DFT results

At the r2SCAN level, K3Ta2AsS11 [Cc] shows an E_f of -1.0 eV atom⁻¹.

According to r2SCAN, V2Ag3Sb4 [P6_3/mmc, no. 194] has a Vzz(Ag) of 6.34 ×10²¹ V/m² and an EFG asymmetry (Ag) of 0.77.

At the isotropic Eliashberg theory in r2SCAN level, MgB [R-3m] shows a superconducting Tc within the isotropic approximation to Eliashberg theory of 1.0 K.

At the r2SCAN level, CaTi2Rh3 [P4/mmm, no. 123] shows a Vzz(Ca) of -4.65 ×10²¹ V/m², an EFG asymmetry (Ca) of 0.00, a Ca quadrupolar coupling constant CQ (absolute value) of 4.59 MHz, a frequency of the uppermost Ca NQR line of 0.984 MHz, a Vzz(Ti) of 0.33 ×10²¹ V/m² and an EFG asymmetry (Ti) of 0.00.

According to r2SCAN, spinel ZnCr2S4 [Fd-3m] has a one-dimensional rms displacement of Zn atoms at 0 K of 0.044 Å, a one-dimensional rms displacement of Cr atoms at 0 K of 0.040 Å and a one-dimensional rms displacement of S atoms at 0 K of 0.047 Å.

At the r2SCAN+rVV10 level, Tl3Y2BiS6 [C2/m, no. 12] shows an electron DOS mass mde of 0.47 mₑ, a Nc at 300 K of 8e+18 cm⁻³, an energy separation to the next conduction band of 0.94 eV, a mh of 0.45 mₑ, a m*_DOS,h of 0.47 mₑ and a hole effective density of states (Nv) at 300 K of 8.2e+18 cm⁻³.

At the r2SCAN+D3(BJ) level, NbWSSe3 [P3m1, no. 156] (-1.6% isotropic strain within the (0001) plane) (remark: without LO-TO splitting) shows a highest phonon wavenumber at q = 0 (without LO–TO splitting) of 399 cm-1.

At the PBEsol level, Hf4C3N [Cmmm, no. 65] shows an E_f of -1.3 eV atom⁻¹.